| Formula | Symmetry | Functional | Remark | E_form [eV/atom] |
|---|---|---|---|---|
| TaMoIr₂ | Cmmm, No. 65 | HSE06 hybrid DFT | doubtful: it includes the strain energy of another functional's geometry | -0.54 |
| MgRuCo₂C | P4/mmm, No. 123 | optPBE-vdW | doubtful: it includes the strain energy of another functional's geometry | -0.04 |
| Ba2AgF8 | Immm | r2SCAN meta-GGA | - | -2.74 |
| Sr₂TaO₃N | Cmcm, No. 63 | r2SCAN meta-GGA | - | -2.79 |